Calculated properties

crystal & space group & theory & separation of the two highest valence bands in the VBM spin channel [eV] \\
\hline
Ca$_2$PbFeCl$_8$ & P2/m, #10 & r2SCAN+U+rVV10 & 0.35 \\